First-principles data

SrAg2GeSe4 [I-4]
functional: HSE
unit cell volume: 471.0 Å³
number of formula units Z: 2

Y2Ir12P7 [P-3]
functional: r²SCAN
volume of the unit cell (Z = 1): 310.6 Å³

La2YBi2 [P4/mbm]
functional: r²SCAN+rVV10
cell volume V (10 atoms): 330.9 Å³

LiMgSn [F-43m]
functional: r²SCAN
conventional cell volume (12 atoms): 298.8 Å³

Sc6B8NCl [R3m]
functional: r²SCAN
unit cell volume (hexagonal axes, 48 atoms): 536.6 Å³
volume per atom: 11.18 Å³

DyO(NO3) [Aem2]
functional: r²SCANh
unit cell volume: 301.7 Å³
number of atoms in the cell: 24

WTiC2 [P-6m2]
functional: PET-OMat-S (machine-learned potential)
unit cell volume: 48.26 Å³
number of atoms in the cell: 4

BiScS3 [R3c]
functional: r²SCAN
volume of the unit cell (hexagonal axes): 720.3 Å³
number of formula units Z: 6